Compound  Space group  Functional  Result
monoclinic MnP$_{4}$O$_{12}$  P2$_{1}$  r2SCAN+U  m(Mn) 2.56 μB
monoclinic Ag$_{2}$VBr$_{6}$  C2/c  r2SCAN+U+rVV10  m(V) 1.11 μB
Ba6Mg23  Fm-3m  r²SCAN  m(Ba) 0.03 μB
cubic Sc$_{3}$Sn  Pm$\bar{3}$m  r²SCAN  m(Sc) 0.65 μB; m(Sn) -0.07 μB